monoclinic NbO2 (space group P21/c) by r²SCAN → Frohlich coupling (hole) 1.4, Frohlich coupling (electron) 0.72
ZnAs2 (space group P21/c) by r²SCAN → Frohlich coupling (hole) 0.16, Frohlich coupling (electron) 0.097
Ga2SbAs (space group I-42d) by r²SCAN → Frohlich coupling (hole) 0.090, Frohlich coupling (electron) 0.031